{"formula": "LaPtGa2Al", "sg": "Imm2", "xc": "DFT-r2SCAN", "Al quadrupolar coupling constant CQ (absolute value) [MHz]": 11.4, "frequency of the uppermost Al NQR line [MHz]": 3.42}
{"formula": "Ta2VTe6", "sg": "C2/m", "xc": "r²SCAN+rVV10", "V quadrupolar coupling constant CQ (absolute value) [MHz]": 3.12, "frequency of the uppermost V NQR line [MHz]": 0.617}
{"formula": "ZnTi(BO3)2", "sg": "P21/c", "xc": "DFT-r2SCAN", "Ti quadrupolar coupling constant CQ (absolute value) [MHz]": 16.9, "frequency of the uppermost Ti NQR line [MHz]": 3.25, "boron electric field gradient (Vzz) [×10²¹ V/m²]": 2.85, "boron electric field gradient (EFG) asymmetry parameter": 0.12, "B quadrupolar coupling constant CQ (absolute value) [MHz]": 2.79, "frequency of the uppermost B NQR line [MHz]": 1.40}
{"formula": "KYbO2", "sg": "P63/mmc", "xc": "DFT-r2SCAN", "O quadrupolar coupling constant CQ (absolute value) [MHz]": 0.453, "frequency of the uppermost O NQR line [MHz]": 0.136}
{"formula": "K2NaInBr6", "sg": "P21/c", "xc": "r²SCAN+rVV10", "Na quadrupolar coupling constant CQ (absolute value) [MHz]": 0.422, "frequency of the uppermost Na NQR line [MHz]": 0.220, "indium electric field gradient (Vzz) [×10²¹ V/m²]": 1.25, "indium electric field gradient (EFG) asymmetry parameter": 0.59, "In quadrupolar coupling constant CQ (absolute value) [MHz]": 23.4, "frequency of the uppermost In NQR line [MHz]": 3.79}
{"formula": "RbLiTb2S4", "sg": "Cmcm", "xc": "DFT-r2SCAN", "Li quadrupolar coupling constant CQ (absolute value) [MHz]": 0.075, "frequency of the uppermost Li NQR line [MHz]": 0.038}
{"formula": "MnNi2Cu", "sg": "I-4m2", "xc": "DFT-r2SCAN", "Cu quadrupolar coupling constant CQ (absolute value) [MHz]": 3.02, "frequency of the uppermost Cu NQR line [MHz]": 1.54}
{"formula": "C5H9GdN2O8", "sg": "C2221", "xc": "r²SCAN+rVV10", "Gd quadrupolar coupling constant CQ (absolute value) [MHz]": 287, "frequency of the uppermost Gd NQR line [MHz]": 153}